At the vdW-DF-C09 level, 8H-zinc sulfide shows a unit cell volume of 316.2 Å³ and a number of formula units Z of 8. At the r2SCAN+rVV10 level, monoclinic GaAl5Se6 [C2/m] shows a volume of the unit cell (48 atoms) of 1198 Å³ and a volume per atom of 24.96 Å³.